DFT results

Q: What does r²SCAN give for AcCdInO4 [Pnma]?
A: The volume is 17 Å³/atom.